| crystal | symmetry | theory | remark | Pugh's ductility index (B/G) | P-wave velocity VP [km s⁻¹] | transverse sound velocity [km s⁻¹] | mean sound speed [km s⁻¹] | Debye temperature θD [K] | minimal lattice thermal conductivity (k_min) [W/(m·K)] |
|---|---|---|---|---|---|---|---|---|---|
| DyCoGa | Pnma | r2SCAN meta-GGA | metallic, and in good metals electrons carry most of the heat | 1.73 | 4.01 | 2.29 | 2.55 | 290 | 0.70 |
| Sr2CaIn2Sb4 | C2/m | r²SCAN+rVV10 | metallic, and in good metals electrons carry most of the heat | 2.26 | 3.30 | 1.74 | 1.95 | 183 | 0.37 |
| Mo2O5 | Pmmn | r²SCAN+U+rVV10 | - | 2.59 | 6.29 | 3.18 | 3.56 | 445 | 1.2 |
| W2MnFe3 | P63/mmc | r2SCAN meta-GGA | metallic, and in good metals electrons carry most of the heat | 1.75 | 5.51 | 3.14 | 3.49 | 447 | 1.2 |
| C4H14N2O6P2Zn2 | P21/c | r²SCAN+rVV10 | - | 2.29 | 3.95 | 2.08 | 2.32 | 335 | 1.1 |
| Sc4InSnN | Cmcm | r2SCAN meta-GGA | metallic, and in good metals electrons carry most of the heat | 1.78 | 5.53 | 3.14 | 3.49 | 379 | 0.88 |
| Cu(BF4)F | C2/c | r2SCAN meta-GGA | - | 1.97 | 3.48 | 1.92 | 2.14 | 276 | 0.77 |
| TiV2MoO6 | R3 | r²SCAN+U | - | 4.04 | 7.15 | 3.09 | 3.49 | 470 | 1.5 |
| Cr2Ti4O11 | P-1 | r²SCAN+U | - | 1.84 | 8.84 | 4.97 | 5.53 | 756 | 2.2 |
| CrFeB2 | Amm2 | r2SCAN meta-GGA | metallic, and in good metals electrons carry most of the heat | 1.38 | 9.24 | 5.62 | 6.21 | 916 | 2.8 |
| TmNiAl4 | Cmcm | r2SCAN meta-GGA | metallic, and in good metals electrons carry most of the heat | 1.56 | 5.89 | 3.47 | 3.84 | 447 | 1.1 |
| Ti2Co3Sn2 | R3m | r2SCAN meta-GGA | metallic, and in good metals electrons carry most of the heat | 2.07 | 5.56 | 3.02 | 3.37 | 405 | 1.1 |
| ScRhPtCu | Pmmm | r2SCAN meta-GGA | metallic, and in good metals electrons carry most of the heat | 2.33 | 4.97 | 2.60 | 2.91 | 353 | 0.94 |
| Ba5Bi2O2 | C2/m | r²SCAN+rVV10 | - | 2.05 | 2.84 | 1.54 | 1.72 | 158 | 0.31 |
| Ba3Fe2TiO9 | P-3m1 | r²SCAN+U | - | 1.86 | 6.24 | 3.49 | 3.89 | 492 | 1.3 |
| CaCu2SiSe4 | I-42m | r2SCAN meta-GGA | - | 4.28 | 3.95 | 1.67 | 1.89 | 197 | 0.50 |